Simulation summary

Compound & Space group & Functional & Fully spin-polarised energy range at the top of the valence band [eV] & Width of the fully spin-polarized energy window above the CBM [eV] \\
\hline
Fe₃O₂₀P₆ & C222₁ & r2SCAN+U & 0.05 & 2.45 \\
MgCrF6 & R-3 & r2SCAN+U & 1.57 & 1.59 \\
CoFeO₁₂V₄ & P1 & r2SCAN+U & 1.32 & 0.05 \\
AlCuFeO₄ & P4₁22 & r2SCAN+U & 0.57 & 1.07 \\
AgCa₂F₆ & P-1 & DFT-r2SCAN & 0.06 & 4.18 \\
C₆Cs₂FeN₆Na & P2₁/c & DFT-r2SCAN & 0.60 & 3.22 \\
AmLiO₆SrTe & Pc & DFT-r2SCAN & 1.86 & 1.90 \\
NaPuCl4 & P4/mmm & r2SCAN+U & 0.88 & 1.65 \\
LiPaS₄Sc & Imma & DFT-r2SCAN & 2.21 & 0.15 \\
GeO₆PdSb & C2/c & DFT-r2SCAN & 0.40 & 0.25 \\
Ba₄MgO₁₂U₃ & C2/m & r2SCAN+U & 2.56 & 0.35 \\
Tl2PbNp3O12 & C2/m & r2SCAN+U & 0.07 & 0.01 \\
O₂V & Pbca & r2SCAN+U & 1.74 & 0.96 \\
MgCr2O6 & Amm2 & r2SCAN+U & 0.37 & 0.57 \\
EuO₄PRb & Pnma & DFT-r2SCAN & 4.40 & 0.39 \\
Cs2RhCl6 & Fm-3m & r2SCAN+rVV10 & 0.25 & 1.66 \\